DFT results

r2SCAN+U gives Na4Mg2CrSiO8 (P1) (remark: the magnetic order is undecided) a net magnetic moment of 0.12 μB/atom. r2SCAN + spin-orbit coupling gives bismuth telluride (Bi₂Te₃) (Fmm2, No. 42) (remark: The undoped crystal's own electrons and holes change the coefficient by 10 μV/K or more up to 10¹⁹ per cm³ at 300 K, up to 10²⁰ at 600 K and up to 10²⁰ at 900 K, and the second set's often at heavier doping and lower temperature too. Those values, of which some even have their sign reversed, hang on the gap, and on giving electrons and holes the same relaxation time. r2SCAN usually makes a gap too narrow. HSE06 gives these bands a gap of 0.17 eV) a undoped conductivity over relaxation time (300 K) of 0.19 ×10¹⁸ per Ω m s, a undoped conductivity over relaxation time (600 K) of 1.9 ×10¹⁸ per Ω m s and a undoped conductivity over relaxation time (900 K) of 4.8 ×10¹⁸ per Ω m s. r2SCAN meta-GGA predicts that Ti₄Ru₅Zn intermetallic (P4/mmm, No. 123) has a mean Bader charge (Ti) of 1.45 e, a mean Bader charge (Ru) of -1.21 e and a mean Bader charge (Zn) of 0.24 e. r2SCAN+rVV10 predicts that calcium bismuth antimonide (Ca₈Bi₃Sb₃) (C2, No. 5) has a vibrational free energy (50 K) of 21 meV/atom, a vibrational free energy (100 K) of 15 meV/atom, a vibrational free energy (200 K) of -12 meV/atom, a vibrational free energy (298 K) of -50 meV/atom, a vibrational free energy (600 K) of -211 meV/atom and a vibrational free energy (1000 K) of -485 meV/atom. r2SCAN+U predicts that Li3CoO3 (P-1) has a mean electron effective mass of 13.00 m_e. r2SCAN meta-GGA gives a substitutionally disordered alloy of Ni₀.₇₅Pt₀.₂₅Ge (Pnma, No. 62) a mixing energy of 6.6 meV/atom, an interaction parameter of 0.070 eV per shared site, a density of 9.72 g/cm³ and a volume above Vegard's law of 0.7 %. BEEF-vdW gives Ge₆Si₅C₃ (Cm, No. 8) (at 6 GPa) a calculated band gap of 0.00 eV. r2SCAN+rVV10 predicts that lanthanum platinum selenide (La₃PtSe₂) (Immm, No. 71) has a shear modulus of 28.2 GPa, a Young's modulus of 74.7 GPa, a Poisson ratio of 0.32, a density of 7.50 g/cm³, a hydrostatic bulk modulus of 70.5 GPa and a universal anisotropy index of 0.40. r2SCAN meta-GGA gives Bi₂Cu₅B₄O₁₄ (P1̄, No. 2) an elastic constant (C44) of 66.0 GPa, an elastic constant (C55) of 24.5 GPa, an elastic constant (C66) of 29.1 GPa, an elastic constant (C14) of 1.1 GPa, an elastic constant (C15) of -5.8 GPa and an elastic constant (C16) of -6.8 GPa. r2SCAN+U gives lanthanum nickel manganese oxide (La₂NiMnO₆) (C2/m, No. 12) a density of 6.95 g/cm³. r2SCAN meta-GGA gives AuGeSb (P2₁3, No. 198) a volume of 22.2 Å³/atom. r2SCAN with HSE06 band edges predicts that V_{O} in strontium hafnium oxide (Sr₂Hf₃O₈) (C2/m, No. 12) (site 4i at 0.4 0 0.54, in the growth that favours it most) (remark: further charges may be stable) has a formation energy with Fermi level at valence band top (charge +2) of -6.34 eV, a formation energy with Fermi level at valence band top (charge +1) of -3.02 eV and a formation energy with Fermi level at valence band top (charge 0) of 1.27 eV. HSE12 gives La₄TaAs₂Te (P2/m, No. 10) (remark: doubtful: the run may have ended in a false, metastable or unconverged electronic or spin state) a lowest optical phonon at the zone centre (negative if imaginary) of -144.1 cm⁻¹. r2SCAN meta-GGA gives NbPtSi on Ge(001) an interface energy of 1.31 J/m². r2SCAN meta-GGA predicts that calcium copper magnesium oxide (CaCuMg₃₀O₃₂) (P4/mmm, No. 123) (at 300 K) has a median free path (heat carriers) of 250 nm, a median speed (heat carriers) of 6.1 km/s and a median lifetime (heat carriers) of 43 ps. r2SCAN+rVV10 gives rubidium lead yttrium chloride (RbPbYCl₆) (P3̄1c, No. 163) an electron density of states mass of 2.8 m_e, an effective density of conduction states at 300 K of 1.2e+20 per cm³, a distance to the next conduction band of 0.00 eV, a hole mass of 14 m_e, a hole density of states mass of 19 m_e and an effective density of valence states at 300 K of 2.1e+21 per cm³. r2SCAN+rVV10 predicts that thallium cerium manganese sulfide (Tl₂Ce₂MnS₆) (C2/m, No. 12) has a site moments (Ce) of 0.16 μB and a site moments (Mn) of 4.29 μB. PET-OMAD-S (machine-learned potential) predicts that copper lead tungsten selenide (Cu₆PbWSe₈) (F4̄3m, No. 216) has a volume of 22.2 Å³/atom. r2SCAN meta-GGA predicts that TaNbZn intermetallic (Cmmm, No. 65) has an electrons per atom (filled shells, Ta 5d) of 4.2, a band centre from the Fermi level (filled shells, Ta 5d) of -1.96 eV, an electrons per atom (filled shells, Nb 4d) of 4.6, a band centre from the Fermi level (filled shells, Nb 4d) of -1.90 eV, an electrons per atom (filled shells, Zn 3d) of 9.9 and a band centre from the Fermi level (filled shells, Zn 3d) of -7.22 eV. r2SCAN meta-GGA predicts that ordered ScTe₀.₅S₀.₅ (R3m, No. 160) has a nearest neighbours (Sc–S) of 2.56 Å and a nearest neighbours (Sc–Te) of 2.95 Å. r2SCAN meta-GGA gives aluminum oxide (Al₂O₃) (C2/m, No. 12) an elastic constant (C44) of 122 GPa, an elastic constant (C55) of 39.9 GPa, an elastic constant (C66) of 60.5 GPa, an elastic constant (C15) of -2.2 GPa, an elastic constant (C25) of -42.9 GPa and an elastic constant (C35) of 29.5 GPa. r2SCAN meta-GGA gives strontium copper sulfide (Sr₂Cu₂S₃) (C2/m, No. 12) a mean Bader charge (Sr) of 1.52 e, a mean Bader charge (Cu) of 0.38 e and a mean Bader charge (S) of -1.27 e. r2SCAN+rVV10 shifted to the HSE06 gap predicts that Cs₆SI₂Br₂ (C2/m, No. 12) has a refractive index at 589 nm (along b) of 1.69, a refractive index at 589 nm (at 52° from a) of 1.70 and a refractive index at 589 nm (at 33° from c) of 1.73. r2SCAN+DMFT at 600 K with a fixed double counting predicts that scandium manganese silicide (Sc₂Mn₃Si) (P6₃/mmc, No. 194) (double counting: fixed, bands: r2scan, kelvin: 600) has a magnetic ions' share of the states at the poorer edge of the gap by DMFT, taken as 0 if there is no gap or a wide band sets it of 0.00 %. r2SCAN+rVV10 predicts that amorphous Sb₂₉Se₇₁ (at.%) has a formation energy of -0.100 eV/atom. r2SCAN meta-GGA predicts that Hf2TiInB (P4/mmm) has an electrons per atom (filled shells, Hf 5d) of 3.0, a band centre from the Fermi level (filled shells, Hf 5d) of -2.36 eV, an electrons per atom (filled shells, Ti 3d) of 2.7, a band centre from the Fermi level (filled shells, Ti 3d) of -1.69 eV, an electrons per atom (filled shells, In 5s) of 1.1 and a band centre from the Fermi level (filled shells, In 5s) of -6.24 eV. r2SCAN meta-GGA gives lanthanum rhodium germanide (La₂RhGe) (P2₁/m, No. 11) an electrons per atom (filled shells, Ge 4s) of 1.4, a band centre from the Fermi level (filled shells, Ge 4s) of -8.29 eV, an electrons per atom (filled shells, Ge 4p) of 2.9 and a band centre from the Fermi level (filled shells, Ge 4p) of -2.07 eV. r2SCAN and PBEsol gives vanadium selenide (VSe) (P6₃/mmc, No. 194) a strongest Raman line of 173 cm-1. r2SCAN meta-GGA predicts that titanium tin silicide (Ti₁₀Sn₆Si) (P3̄1m, No. 162) has an elastic constant (C11) of 223 GPa, an elastic constant (C12) of 89.7 GPa, an elastic constant (C13) of 53.0 GPa, an elastic constant (C33) of 219 GPa, an elastic constant (C44) of 65.4 GPa and an elastic constant (C15) of 19.9 GPa. r2SCAN meta-GGA predicts that Y₂Zn₄Al₃ intermetallic (Cmce, No. 64) has a plasma frequency of 3.69 eV, a rms Fermi velocity of 4.56 ×10⁵ m/s, a resistivity times mean free path of 17.9 ×10⁻¹⁶ Ω m², a lowest plasma frequency of 2.75 eV, a highest plasma frequency of 4.52 eV and a resistivity times mean free path along best axis of 12.5 ×10⁻¹⁶ Ω m². strained cells' levels (r2SCAN, without spin-orbit coupling) gives Zn2Sn2Sb3P (C2) an electrons' deformation potential of 4.8 eV. r2SCAN meta-GGA predicts that ordered Sc₃Ga₀.₅Al₀.₅ (P4/mmm, No. 123) has a states at the Fermi level per eV per atom of its element (Sc 3d) of 0.77, a states at the Fermi level per eV per atom of its element (Ga 4s) of 0.003, a states at the Fermi level per eV per atom of its element (Ga 4p) of 0.16 and a states at the Fermi level per eV per atom of its element (Al 3p) of 0.17.